With DFT-PBEsol, we obtain for Ga3PAsSb [P3m1] a unit-cell volume of 142.1 Å³ and a number of atoms in the cell of 6.
With DFT-r2SCAN, we obtain for Ni24Ru3OsZn4 [P4/mmm] a unit cell volume (32 atoms) of 361.6 Å³ and a volume per atom of 11.30 Å³.
Calculations on In4AsSb3 [R3m, No. 160] with DFT (LDA) yield a cell volume V (hexagonal axes) of 772.6 Å³, a number of formula units Z of 3 and a volume per atom of 32.19 Å³.
Calculations on In2PbP2 (indium lead phosphide) [Cmcm, No. 63] with DFT-PBE yield a unit-cell volume (Z = 4) of 525.9 Å³ and a volume per atom of 26.30 Å³.
Calculations on Al4SbAs3 [Pm-3m] with DFT (LDA) yield a unit-cell volume of 152.4 Å³ and a number of formula units Z of 1.
With HSE12s, we obtain for the Sc-Ni-Ag compound Sc2NiAg [P4/mmm, No. 123] a cell volume (4 atoms) of 71.86 Å³.
Calculations on ZrTaSeTe3 [P3m1, No. 156] with rev-vdW-DF2 yield a unit cell volume (6 atoms) of 167.6 Å³ and a volume per atom of 27.94 Å³.
Calculations on Cu2CdO4 (copper cadmium oxide) [Fddd, No. 70] with DFT-r2SCAN yield a conventional cell volume of 693.8 Å³ and a number of formula units Z of 8.
With DFT-HSE06, we obtain for Ta8Ir [I4/mmm] a unit cell volume (Z = 2) of 314.4 Å³.
With DFT-r2SCAN, we obtain for the Y-Mg-Pd-Cu compound YMgPdCu [F-43m, No. 216] a unit-cell volume of 298.1 Å³, a number of atoms in the cell of 16 and a volume per atom of 18.63 Å³.
Calculations on ZrTi5N6 (zirconium titanium nitride) [P4/mmm, No. 123] with vdW-DF-cx yield a cell volume V (12 atoms) of 118.8 Å³.
With r2SCAN+rVV10, we obtain for Na2Sn(OH)6 [R-3] a volume of the conventional unit cell (hexagonal axes) of 416.2 Å³ and a number of atoms in the cell of 45.
Calculations on 1T-NbTe2 with r2SCAN+D3(BJ) yield a unit cell volume (Z = 1) of 80.58 Å³ and a volume per atom of 26.86 Å³.
Calculations on Zr2Ti3VO2 (zirconium titanium vanadium oxide) [Imm2, No. 44] with DFT-PBEsol yield a cell volume of 224.1 Å³, a number of formula units Z of 2 and a volume per atom of 14.01 Å³.
Calculations on W3TiSi5 (tungsten titanium silicide) [Cm, No. 8] with DFT-PBEsol yield a cell volume of 249.9 Å³ and a number of formula units Z of 2.
Calculations on MgCu2Se2 [P-3m1] with DFT-PBEsol yield a unit-cell volume of 86.87 Å³ and a number of formula units Z of 1.